Calculated properties

According to r2SCAN+U, SrCoSe2O8 (space group R-3) has a calculated energy band gap of 3.29 eV. At the HSE06 level, PtTeSe4 (space group C2/m) shows a calculated energy band gap of 0.08 eV.